When the (21-30) surface of ScMgIn [P63/mmc] is calculated with r²SCAN, the work function Φ is 4.01 eV.
We ran r²SCAN on the (101) surface of YFe2Ge2 [I4/mmm] (ending in half a plane of Y over Fe) and found that its work function Φ is 2.80 eV.
When Al$_{2}$GaAg$_{8}$(010) [P2$_{1}$/m] is calculated with r²SCAN, the work function Φ is 4.59 eV.
When marcasite FeTe$_{2}$(100) (half a layer of Fe termination above Te) is calculated with r²SCAN, the work function Φ is 4.54 eV.